DFT results

When trigonal ZnAlS2Br (space group P3m1, trigonal) is calculated with r2SCAN+rVV10, the formation energy from the elements is -1.02 eV per atom.

We ran r2SCAN+rVV10 on Sn<sub>2</sub>TaO<sub>2</sub>F<sub>5</sub> (space group P-1, No. 2) and found that its formation energy from the elements is -2.75 eV per atom.

We ran DFT (r2SCAN) on the Sr-In-Ga compound SrInGa (space group P-6m2, No. 187) and found that its formation energy from the elements is -0.55 eV per atom.

When RaCuSF (space group P4/nmm, No. 129) is calculated with r2SCAN+rVV10, the formation energy from the elements is -2.22 eV per atom.

We ran r2SCAN+rVV10 on the niobium cobalt antimonide Nb<sub>3</sub>Co<sub>3</sub>Sb<sub>4</sub> (space group I-43d, No. 220) and found that its formation energy from the elements is -0.13 eV per atom.

When TiNbRu2 (space group P4/mmm) is calculated with DFT-PBEsol, the formation energy from the elements is -0.47 eV per atom.

We ran DFT (r2SCAN) on the lithium tungsten oxide Li<sub>4</sub>WO<sub>5</sub> (space group I4/m, No. 87) and found that its formation energy from the elements is -2.35 eV per atom.

We ran DFT (r2SCAN) on ErSF (space group P4/nmm) and found that its formation energy from the elements is -3.35 eV per atom.

When GaAlN2 (space group P3m1) is calculated with hybrid DFT (HSE06), the formation energy from the elements is -1.03 eV per atom.

When Na<sub>4</sub>IBr<sub>3</sub> (space group Pm-3m, No. 221) is calculated with DFT (LDA), the formation energy from the elements is -1.71 eV per atom.

We ran DFT (r2SCAN) on Cu<sub>2</sub>Cd<sub>3</sub>O<sub>4</sub>Cl<sub>2</sub> (space group I4/mmm, No. 139) and found that its formation energy from the elements is -0.97 eV per atom.

When orthorhombic ordered Rb0.5Li2.5OF (space group C222) is calculated with DFT-PBE, the formation energy from the elements is -2.13 eV per atom.